DFT results

crystal & symmetry & system & method & remark & result \\
\hline
Ba6Ge2NF & P21/c & - & r2SCAN+rVV10 shifted to the HSE06 gap & - & calculated absorption onset energy minus bandgap 0.07 eV; photon energy at which the direct absorption coefficient reaches 10 μm⁻¹ 1.30 eV; direct-transition absorption coefficient α(589 nm) 51 per μm; ideal solar cell efficiency for a 0.5 μm thick absorber with direct absorption only 24.3 % \\
CsRbNaAlH6 & F-43m & -1% biaxial strain in the (001) plane & SCAN & - & strain-induced change in total energy 0.685 meV per atom; mean biaxial stress (tension positive) -0.523 GPa \\
zirconium molybdate (ZrMo2O8) & Pmn21 & -2% uniaxial strain along [001] & DD-RSH-CAM & - & calculated lowest direct bandgap 6.587 eV \\
FeZnGaGe & P42nm & - & r2SCAN meta-GGA & - & mean atomic volume 15.3 Å³/atom \\
ordered RuAs1.5P0.5 & Pm & - & r2SCAN meta-GGA & signs depend on the cell's orientation & electro-optic coefficient r11 1.03 pm/V; electro-optic coefficient r21 0.98 pm/V; electro-optic coefficient r23 -0.62 pm/V; electro-optic coefficient r31 0.51 pm/V; electro-optic coefficient r33 -0.48 pm/V; electro-optic coefficient r62 0.35 pm/V \\
ordered Cd0.5Zn0.5Te0.5Se0.5 & Cc & electron transport & r2SCAN+SOC & - & maximum power factor divided by relaxation time at 300 K 1.3 ×10¹⁰ W/(m K² s); maximum power factor divided by relaxation time at 600 K 3.4 ×10¹⁰ W/(m K² s); maximum power factor divided by relaxation time at 900 K 6.2 ×10¹⁰ W/(m K² s) \\
La2Cu2In3 & C2/m & - & r2SCAN meta-GGA & - & magnitude of e²qQ/h at the Cu site 7.19 MHz; highest nuclear quadrupole resonance frequency of copper 3.77 MHz \\
MgRhGa2 & P21/c & - & r2SCAN meta-GGA & - & ε_1 at 633 nm 6.1; imaginary dielectric function ε_2(633 nm) 23 \\